AuSc, (110)-oriented slab, ~14 Å thick / DFT-r2SCAN / DOS within ~0.2 eV of EF: 0.774 states/eV per atom